CuAl2-type Mn2B by B3LYP -> magnetic moment 6.7 μB per formula unit
orthorhombic P1 Se1 V1 in Immm by DFT-PBEsol -> magnetic moment 0.29 μB per formula unit
Li2CuGeO4 in I-42m by DFT (r2SCAN) (remark: the magnetic order is undecided) -> magnetic moment 1.00 μB per formula unit
MnPtSe3 in R-3 by r2SCAN+rVV10 -> magnetic moment 0.00 μB per formula unit
hexagonal H9 La1 Pd1 Re1 in P-6m2 by DFT-PBEsol -> magnetic moment 0.00 μB per formula unit
foordite (SnNb2O6) by hybrid DFT (HSE06) -> magnetic moment 0.00 μB per formula unit
tetragonal Ir1 O1 in P4_2/mmc by DFT (r2SCAN) -> magnetic moment 0.00 μB per formula unit
tetragonal Ba1 Sc2 Sn3 in I4/mmm by DFT (r2SCAN) (remark: the magnetic order is undecided) -> magnetic moment 0.00 μB per formula unit
orthorhombic Cs4 H2 I3 P1 in Fmm2 by DFT (r2SCAN) -> magnetic moment 0.00 μB per formula unit
orthorhombic Cu1 O4 Ru1 in Pnc2 by hybrid DFT (HSE06) -> magnetic moment 0.00 μB per formula unit
Li3ScO3 in Pm-3m by r2SCAN+rVV10 -> magnetic moment 0.00 μB per formula unit
tetragonal Ba3 O5 Sn1 in I4cm by r2SCAN+rVV10 -> magnetic moment 0.00 μB per formula unit
trigonal Cu1 S1 Te1 Y1 in P3m1 by r2SCAN+rVV10 -> magnetic moment 0.00 μB per formula unit
rhombohedral Ag1 Ni1 in R-3m by DFT (r2SCAN) -> magnetic moment 0.50 μB per formula unit
tetragonal Al1 B2 Mn5 Ti2 in P4/mbm by DFT (r2SCAN) -> magnetic moment 8.78 μB per formula unit
monoclinic C2 N1 V4 in P2_1/m by DFT (r2SCAN) -> magnetic moment 0.00 μB per formula unit
trigonal Ba1 O6 Ru2 in P-31m by DFT (r2SCAN) -> magnetic moment 0.00 μB per formula unit
orthorhombic Lu1 O7 Rb1 Sb2 in Imma by DFT (r2SCAN) -> magnetic moment 0.00 μB per formula unit
NdPt5 in P6/mmm by revPBE (remark: other calculations of this phase find no net moment) -> magnetic moment 3.1 μB per formula unit
tetragonal Co4 P1 Si3 Y2 in P4mm by DFT-PBEsol -> magnetic moment 0.67 μB per formula unit
stannite Cu2CoSnS4 by vdW-DF2 (remark: in its own antiferromagnetic order) -> magnetic moment 0.00 μB per formula unit
cubic Cs2 F6 Tl1 V1 in Fm-3m by r2SCAN+U -> magnetic moment 2.0 μB per formula unit
rhombohedral Bi1 Ga1 O2 in R-3m by DFT (r2SCAN) -> magnetic moment 0.00 μB per formula unit
orthorhombic Fe5 Ga1 Sn2 in Cmmm by DFT (LDA) (remark: another spin order may be lower) -> magnetic moment 9.05 μB per formula unit
trigonal Fe2 Mn2 Nb2 O9 in P-3c1 by PBE+U (remark: another spin order may be lower) -> magnetic moment 18.0 μB per formula unit
orthorhombic Li1 Mn1 O2 in Pnnm by r2SCAN+U+rVV10 -> magnetic moment 0.00 μB per formula unit
orthorhombic Co1 Pu1 Rb1 S3 in Cmcm by DFT (r2SCAN) -> magnetic moment 0.00 μB per formula unit
trigonal Bi2Ge2Te5 by r2SCAN+rVV10 -> magnetic moment 0.00 μB per formula unit
monoclinic Cl4 Cu1 Li2 in C2/m by DFT (r2SCAN) -> magnetic moment 0.00 μB per formula unit
Co2FeSi in Fm-3m by PW91 -> magnetic moment 5.33 μB per formula unit
rhombohedral C3 N6 Y2 in R-3c by DFT (r2SCAN) -> magnetic moment 0.00 μB per formula unit
tetragonal Br2 Cs1 Cu1 in I-42d by DFT (r2SCAN) -> magnetic moment 0.00 μB per formula unit